With DFT-r2SCAN, we obtain for Sc4GePSe2 [#10] an average QTAIM charge of Sc of 1.65 e, an average QTAIM charge of Ge of -1.88 e, an average QTAIM charge of P of -1.88 e and an average QTAIM charge of Se of -1.42 e.

With r2SCAN+rVV10, we obtain for rubidium sodium silver chloride (Rb2NaAgCl5) [#36] an average QTAIM charge of Rb of 0.86 e, an average QTAIM charge of Na of 0.88 e, an average QTAIM charge of Ag of 0.81 e and an average QTAIM charge of Cl of -0.68 e.

With r2SCAN+rVV10, we obtain for francium barium antimonide (FrBaSb) [#62] an average QTAIM charge of Fr of 0.63 e, an average QTAIM charge of Ba of 1.24 e and an average QTAIM charge of Sb of -1.87 e.

With r2SCAN+rVV10, we obtain for lithium europium bromide (LiEuBr4) [#88] an average QTAIM charge of Li of 0.90 e, an average QTAIM charge of Eu of 1.86 e and an average QTAIM charge of Br of -0.69 e.

Calculations on the Sr-Ir-Sn compound SrIrSn [#12] with DFT-r2SCAN yield an average QTAIM charge of Sr of 1.39 e, an average QTAIM charge of Ir of -1.23 e and an average QTAIM charge of Sn of -0.17 e.

With r2SCAN+U, we obtain for BaCuC2O6 [#2] an average QTAIM charge of Ba of 1.70 e, an average QTAIM charge of Cu of 1.31 e, an average QTAIM charge of C of 2.35 e and an average QTAIM charge of O of -1.29 e.

Calculations on mercury zirconium bromide (HgZr2Br4) [#12] with r2SCAN+rVV10 yield an average QTAIM charge of Hg of 0.01 e, an average QTAIM charge of Zr of 1.35 e and an average QTAIM charge of Br of -0.68 e.

Calculations on the Ni-Cu compound NiCu3 [#123] with DFT-r2SCAN yield an average QTAIM charge of Ni of -0.06 e and an average QTAIM charge of Cu of 0.02 e.

Calculations on lanthanum gallium telluride (LaGaTe2) [#11] with r2SCAN+rVV10 yield an average QTAIM charge of La of 1.65 e, an average QTAIM charge of Ga of 0.28 e and an average QTAIM charge of Te of -0.97 e.

With DFT-r2SCAN, we obtain for the La-Zr-Co compound LaZrCo10 [#47] an average QTAIM charge of La of 1.40 e, an average QTAIM charge of Zr of 1.65 e and an average QTAIM charge of Co of -0.30 e.

With DFT-r2SCAN, we obtain for Na2PdP2O7 [C2/c] an average QTAIM charge of Na of 0.90 e, an average QTAIM charge of Pd of 0.99 e, an average QTAIM charge of P of 3.86 e and an average QTAIM charge of O of -1.50 e.

Calculations on the Mg-Co-Ga compound Mg2Co2Ga [#71] with DFT-r2SCAN yield an average QTAIM charge of Mg of 1.55 e, an average QTAIM charge of Co of -1.27 e and an average QTAIM charge of Ga of -0.56 e.

With DFT-r2SCAN, we obtain for MoGaAl [P-1] an average QTAIM charge of Mo of -0.87 e, an average QTAIM charge of Ga of -0.28 e and an average QTAIM charge of Al of 1.15 e.

Calculations on zirconium arsenide (Zr2As5) [#63] with r2SCAN+rVV10 yield an average QTAIM charge of Zr of 1.69 e and an average QTAIM charge of As of -0.68 e.

With r2SCAN+rVV10, we obtain for sodium neptunium plutonium selenide (Na3NpPu2Se6) [#12] an average QTAIM charge of Na of 0.86 e, an average QTAIM charge of Np of 1.79 e, an average QTAIM charge of Pu of 1.72 e and an average QTAIM charge of Se of -1.30 e.

With DFT-r2SCAN, we obtain for Pd3Sn2P [Cmc21] an average QTAIM charge of Pd of -0.36 e, an average QTAIM charge of Sn of 0.63 e and an average QTAIM charge of P of -0.19 e.